Calculated properties

When LuIn₃ (#221) is calculated with PBE, the unit cell volume is 98.00 Å³, the number of atoms in the cell is 4 and the volume per atom is 24.50 Å³.